Calculated properties

## NiO₆PdPt₂ [Cmmm, #65]
r2SCAN results
density: 9.77 g/cm³
energy above competing phases: -8 meV/atom
cohesive energy: 4.46 eV/atom

## BeCrN₄Sr₂ [Cmc2₁, #36]
PBEsol results
density: 4.63 g/cm³

## BiCdLi [F-43m, #216]
r2SCAN results
density: 6.90 g/cm³
energy above competing phases: 48 meV/atom
cohesive energy: 1.94 eV/atom
states at Fermi level: 0.02 per eV per atom

## F₄PbSn [R-3m, #166]
r2SCAN+rVV10 results
density: 6.69 g/cm³
energy above competing phases: 90 meV/atom
cohesive energy: 4.12 eV/atom
experimental value: F4PbSn (tetragonal, P4/nmm): density 6.57 g/cm³ (X-ray density)

## AgSe₂Y [R-3m, #166]
r2SCAN results
density: 6.10 g/cm³
energy above competing phases: 39 meV/atom
cohesive energy: 4.41 eV/atom
experimental value: AgSe2Y (orthorhombic, AgErSe2 type, P212121): density 5.79 g/cm³ (X-ray density)

## LiSr2Pt2 [Immm]
r2SCAN results
density: 8.11 g/cm³
energy above competing phases: -8 meV/atom
cohesive energy: 4.08 eV/atom
states at Fermi level: 0.34 per eV per atom

## Be2(CO3)F2 [Cmm2]
r2SCAN results
density: 1.96 g/cm³
cohesive energy: 5.78 eV/atom

## spinel N₄Zr₃
PBE results
density: 5.70 g/cm³
energy above competing phases: 37 meV/atom
cohesive energy: 7.17 eV/atom
experimental value: N4Zr3 (cubic (c-N4Zr3), I-43d): density 7.15 g/cm³

## BaLiP [P-6m2, #187]
r2SCAN+rVV10 results
density: 3.87 g/cm³
energy above competing phases: 38 meV/atom
cohesive energy: 3.54 eV/atom

## Cr₃Li₃S₈V₂ [P-3m1, #164]
r2SCAN results
density: 3.58 g/cm³
energy above competing phases: 14 meV/atom
cohesive energy: 4.30 eV/atom

## KLa₂NbO₆ [P2₁/c, #14]
r2SCAN results
density: 5.42 g/cm³
energy above competing phases: 83 meV/atom
cohesive energy: 6.43 eV/atom

## BaAgSb [P63/mmc]
r2SCAN+rVV10 results
density: 6.52 g/cm³
energy above competing phases: -107 meV/atom
cohesive energy: 3.66 eV/atom

## GeSe₂ [Fdd2, #43]
r2SCAN+rVV10 results
density: 4.38 g/cm³
energy above competing phases: 11 meV/atom
cohesive energy: 3.44 eV/atom
experimental value: GeSe2 (layered, α-GeS2 type, P21/c): density 4.39 g/cm³; GeSe2 (phase not stated): cohesive energy 3.14 eV per atom (heats of formation)

## Cl₂Cs₂O₄Ru [R3m, #160]
r2SCAN results
density: 3.08 g/cm³
energy above competing phases: 55 meV/atom
cohesive energy: 3.75 eV/atom

## CrF₆LiPd [P4₂nm, #102]
r2SCAN+U results
density: 4.41 g/cm³

## Ca₂IrMnSi₂ [P2₁/m, #11]
r2SCAN results
density: 5.48 g/cm³
energy above competing phases: 87 meV/atom
cohesive energy: 4.61 eV/atom
states at Fermi level: 0.28 per eV per atom

## BiO(HCO₂) [P2₁/m, #11]
r2SCAN+D4 results
density: 6.31 g/cm³
energy above competing phases: 147 meV/atom

## IrSnY [Pnma, #62]
r2SCAN results
density: 10.44 g/cm³
energy above competing phases: -73 meV/atom
cohesive energy: 5.74 eV/atom
states at Fermi level: 0.46 per eV per atom

## AlFe₂ [P-3m1, #164]
r2SCAN results
density: 6.23 g/cm³
energy above competing phases: -31 meV/atom
cohesive energy: 4.53 eV/atom
states at Fermi level: 0.37 per eV per atom

## CoNiAs2 [P-3m1]
r2SCAN results
density: 8.07 g/cm³
cohesive energy: 4.00 eV/atom

## Al₂H₃O₁₂P₃ [P1, #1]
r2SCAN results
density: 1.99 g/cm³
cohesive energy: 5.27 eV/atom

## Ge₃KP [P3m1, #156]
r2SCAN results
density: 3.84 g/cm³
energy above competing phases: 99 meV/atom
cohesive energy: 3.32 eV/atom

## Ga₂Si₂Te₅ [F-43m, #216]
PBE results
density: 2.79 g/cm³
energy above competing phases: 46 meV/atom
cohesive energy: 3.09 eV/atom

## GaO₅PZn [C2/m, #12]
r2SCAN results
density: 4.32 g/cm³
energy above competing phases: 29 meV/atom
cohesive energy: 4.88 eV/atom